First-principles data

Crystal; Space group; Theory; Cell volume V [Å³]; Number of formula units Z
hexagonal BInNP; P-6m2, No. 187; rev-vdW-DF2; 69.38; 1